DFT results

When F_O in diopside-type CaMgGe2O6 (8f site at (0.14, 0.26, 0.66)) is calculated with HSE06 hybrid DFT, the charge-state transition level (−/+) referenced to the VBM is 4.14 eV and the charge-state transition level (−/+) under the CBM is 1.03 eV. We ran r2SCAN meta-GGA on Nb_Zr in glassy ZrAlO (atomic ratio Zr:Al:O = 18.2:18.2:63.6) (site-to-site average) (remark: the same calculation in HSE06 failed its lab check; a learned potential made the glass) and found that its charge-state transition level (0/+) referenced to the VBM is 3.00 eV and its acceptor ionization energy (−/0) is 3.68 eV. We ran HSE06 hybrid DFT on H_i in rhombohedral BaTiO3 (remark: further charges may be stable) and found that its charge-state transition level (0/+) referenced to the VBM is 3.44 eV and its donor ionization energy (0/+) is 0.76 eV. When O_i in ordered inverse spinel MgGa2O4 in P4122, tetragonal is calculated with r²SCAN with HSE06 band edges (remark: further charges may be stable), the charge-state transition level (0/+) referenced to the VBM is 1.46 eV, the donor ionization energy (0/+) is 3.29 eV, the acceptor ionization energy (−/0) is 4.04 eV, the charge-state transition level (−/0) under the CBM is 0.71 eV, the charge-state transition level (2−/−) referenced to the VBM is 4.06 eV and the charge-state transition level (2−/−) under the CBM is 0.70 eV. When S_Si in olivine-type Ca2SiS4 is calculated with r²SCAN with HSE06 band edges, the charge-state transition level (+/2+) referenced to the VBM is 0.84 eV, the charge-state transition level (+/2+) under the CBM is 3.42 eV, the charge-state transition level (0/+) referenced to the VBM is 1.21 eV, the donor ionization energy (0/+) is 3.04 eV, the acceptor ionization energy (−/0) is 2.24 eV and the charge-state transition level (−/0) under the CBM is 2.01 eV. When F_Te in Al2Te5 in C2/m, monoclinic (lattice site 4i, frac. coords [0.41, 0, 0.12]) is calculated with r²SCAN+rVV10 with HSE06 band edges (remark: further charges may be stable), the charge-state transition level (−/+) referenced to the VBM is 0.85 eV, the charge-state transition level (−/+) under the CBM is 0.57 eV, the charge-state transition level (2−/−) referenced to the VBM is 0.99 eV, the charge-state transition level (2−/−) under the CBM is 0.43 eV, the charge-state transition level (3−/2−) referenced to the VBM is 1.16 eV and the charge-state transition level (3−/2−) under the CBM is 0.27 eV. When Ru on Zr's site in ZrO2 in P42/nmc is calculated with r²SCAN with HSE06 band edges (remark: further charges may be stable), the charge-state transition level (2+/4+) referenced to the VBM is 0.97 eV, the charge-state transition level (2+/4+) under the CBM is 4.74 eV, the charge-state transition level (+/2+) referenced to the VBM is 1.52 eV, the charge-state transition level (+/2+) under the CBM is 4.19 eV, the acceptor ionization energy (−/0) is 3.17 eV and the charge-state transition level (−/0) under the CBM is 2.54 eV. We ran r²SCAN with HSE06 band edges on N_O in berlinite (AlPO4) in P3121, trigonal (direct coordinates 0.16 0.74 0.78, Wyckoff symbol 6c) and found that its charge-state transition level (0/+) referenced to the VBM is 1.41 eV, its donor ionization energy (0/+) is 6.30 eV, its acceptor ionization energy (−/0) is 3.71 eV and its charge-state transition level (−/0) under the CBM is 4.00 eV. We ran r²SCAN+rVV10 with HSE06 band edges on Sn_Sb in GaSb and found that its acceptor ionization energy (−/0) is 0.02 eV and its charge-state transition level (−/0) under the CBM is 0.86 eV. When S on O's site next to interstitial H in monoclinic HfO2 in P21/c is calculated with PBE0 (remark: S_O–H_i(+5) may not be converged; a level of S_O–H_i may be missing), the charge-state transition level (3+/5+) referenced to the VBM is 1.59 eV. We ran HSE06 hybrid DFT on O_N in CdGaON in Pca21, orthorhombic and found that its charge-state transition level (0/+) referenced to the VBM is 1.63 eV and its donor ionization energy (0/+) is 0.02 eV. We ran HSE06 hybrid DFT on V_In in InS in R3m, rhombohedral (Wyckoff site 3a, x = 0, y = 0, z = 0) (remark: further charges may be stable) and found that its charge-state transition level (−/+) referenced to the VBM is 0.15 eV and its charge-state transition level (−/+) under the CBM is 1.50 eV. When F on S's site in Ag2CdZn3Ga2S8 in P1 (site 1a at 0.85 0.82 0.74) is calculated with r²SCAN with HSE06 band edges, the charge-state transition level (−/+) referenced to the VBM is 2.05 eV and the charge-state transition level (−/+) under the CBM is 0.61 eV. When N_O in K2Zr(BO3)2 in R-3m, rhombohedral is calculated with DD-RSH-CAM, the acceptor ionization energy (−/0) is 4.10 eV and the charge-state transition level (−/0) under the CBM is 3.50 eV. We ran r²SCAN+rVV10 with HSE06 band edges on F_Te in ordered Mg0.5Cd0.5Te in P3m1, trigonal (1b site (1/3, 2/3, 0.12)) and found that its charge-state transition level (−/+) referenced to the VBM is 1.57 eV and its charge-state transition level (−/+) under the CBM is 0.65 eV. When F_O in In2MoO4(TeO3)2 in P21/c, monoclinic (at (0.08, 0.05, 0.33) on a 4e lattice site) is calculated with r²SCAN+rVV10 with HSE06 band edges, the charge-state transition level (0/+) referenced to the VBM is 3.10 eV and the donor ionization energy (0/+) is 0.82 eV. When interstitial H in RbBiCr4O14 in P21/c is calculated with HSE06 hybrid DFT, the charge-state transition level (0/+) referenced to the VBM is 1.87 eV and the donor ionization energy (0/+) is 1.55 eV. We ran HSE06 hybrid DFT on N on O's site in HgCdO2 in R-3m and found that its charge-state transition level (0/+) referenced to the VBM is 0.59 eV, its donor ionization energy (0/+) is 1.32 eV, its acceptor ionization energy (−/0) is 1.61 eV and its charge-state transition level (−/0) under the CBM is 0.30 eV. When O_i in Bi2WO6 in Pca21, orthorhombic is calculated with HSE06 hybrid DFT, the charge-state transition level (+/2+) referenced to the VBM is 0.69 eV, the charge-state transition level (+/2+) under the CBM is 2.66 eV, the charge-state transition level (0/+) referenced to the VBM is 1.16 eV, the donor ionization energy (0/+) is 2.19 eV, the charge-state transition level (2−/0) referenced to the VBM is 1.80 eV and the charge-state transition level (2−/0) under the CBM is 1.55 eV. We ran HSE06 hybrid DFT on F_Te in Ag2HgGeTe2S2 in C2, monoclinic and found that its charge-state transition level (0/+) referenced to the VBM is 0.86 eV and its donor ionization energy (0/+) is 0.00 eV. When V on Zn's site in wurtzite ZnO in P63mc is calculated with HSE06 hybrid DFT (remark: further charges may be stable), the charge-state transition level (2+/3+) referenced to the VBM is 0.46 eV, the charge-state transition level (2+/3+) under the CBM is 2.07 eV, the charge-state transition level (+/2+) referenced to the VBM is 1.34 eV and the charge-state transition level (+/2+) under the CBM is 1.18 eV. We ran DD-RSH-CAM on N_O in CaGaO(BO3) in Ccc2, orthorhombic (8d site (0.2, 0.36, 0.32)) and found that its charge-state transition level (2+/3+) referenced to the VBM is 2.05 eV, its charge-state transition level (2+/3+) under the CBM is 6.30 eV, its acceptor ionization energy (−/0) is 4.96 eV and its charge-state transition level (−/0) under the CBM is 3.39 eV. When Ce on the Ge site in β-Ge3N4 is calculated with r²SCAN with HSE06 band edges, the charge-state transition level (0/+) referenced to the VBM is 0.55 eV, the donor ionization energy (0/+) is 3.16 eV, the acceptor ionization energy (−/0) is 3.27 eV and the charge-state transition level (−/0) under the CBM is 0.43 eV. We ran r²SCAN with HSE06 band edges on Al_Si in 2H-SiC in P63mc, hexagonal and found that its acceptor ionization energy (−/0) is 0.16 eV and its charge-state transition level (−/0) under the CBM is 3.00 eV. In the lab, SiC (6H, P63mc) shows a defect level above the valence band of 0.249 eV (for Al, acceptor). In the lab, SiC (phase not stated) shows a defect level above the valence band of 191 meV, or 0.191 eV (for Al, acceptor). When Cl on O's site in HfZr3O8 in P1 (site 1a at 0.34 0.36 0.4) is calculated with HSE06 hybrid DFT, the charge-state transition level (0/+) referenced to the VBM is 5.00 eV and the donor ionization energy (0/+) is 0.56 eV. When I on O's site in amorphous Al2O3 (mean over sites) is calculated with HSE06 hybrid DFT (remark: this method failed its lab check; a learned potential made the glass; the carrier often lies away from the defect), the charge-state transition level (0/+) referenced to the VBM is 5.13 eV, the donor ionization energy (0/+) is 0.34 eV, the acceptor ionization energy (−/0) is 4.35 eV, the charge-state transition level (−/0) under the CBM is 1.11 eV, the charge-state transition level (−/+) referenced to the VBM is 4.74 eV and the charge-state transition level (−/+) under the CBM is 0.72 eV. When the F_O–V_In complex in bixbyite In2O3 in Ia-3, cubic is calculated with PBE0 (remark: the host may rearrange around F_O–v_In(+2); the host may rearrange around F_O–v_In(+1)), the charge-state transition level (+/2+) referenced to the VBM is 0.97 eV. We ran HSE06 hybrid DFT on C on O's site in Zn2AlO2N in Cmc21 (remark: further charges may be stable) and found that its charge-state transition level (3+/4+) referenced to the VBM is 1.12 eV, its charge-state transition level (3+/4+) under the CBM is 2.20 eV, its charge-state transition level (0/3+) referenced to the VBM is 1.50 eV, its charge-state transition level (0/3+) under the CBM is 1.81 eV, its acceptor ionization energy (−/0) is 2.15 eV and its charge-state transition level (−/0) under the CBM is 1.16 eV. We ran HSE06 hybrid DFT on V_O in beta-TeO3 and found that its charge-state transition level (2−/−) referenced to the VBM is 2.77 eV and its charge-state transition level (2−/−) under the CBM is 0.16 eV. We ran r²SCAN+rVV10 with HSE06 band edges on Te_i in rock-salt PbTe in Fm-3m, cubic (remark: further charges may be stable) and found that its charge-state transition level (0/2+) referenced to the VBM is 0.19 eV and its charge-state transition level (0/2+) under the CBM is 0.95 eV. When N_Se in K2GeSe3 in P-1, triclinic (lattice site 2i, frac. coords [0.28, 0.96, 0.47]) is calculated with HSE06 hybrid DFT, the acceptor ionization energy (−/0) is 1.21 eV and the charge-state transition level (−/0) under the CBM is 1.46 eV. We ran DD-RSH-CAM on V_O in Ca5Ga6O14 in Cmc21, orthorhombic (Wyckoff 8b, (x, y, z) = (0.16, 0.15, 0.91)) (remark: further charges may be stable) and found that its charge-state transition level (0/2+) referenced to the VBM is 4.38 eV and its charge-state transition level (0/2+) under the CBM is 2.42 eV.